DFT (r2SCAN) run on IrMn4Nb (F-43m, no. 216) finished: volume = 13.8 Å³ per atom